r²SCAN gives FePt5P [P4/mmm] a unit cell volume of 104.6 Å³ and a number of atoms in the cell of 7.

r²SCAN gives ZrNiPd2 [P6_3/mmc] a cell volume (Z = 12) of 721.4 Å³ and a volume per atom of 15.03 Å³.

r2SCAN+rVV10 gives BaSr2Si3N6 [P2_1/c] a conventional cell volume of 678.2 Å³ and a number of formula units Z of 4.

r2SCAN+rVV10 predicts that Sb2SeBr [R-3m] has a volume of the unit cell (hexagonal axes) of 749.0 Å³, a number of formula units Z of 6 and a volume per atom of 31.21 Å³.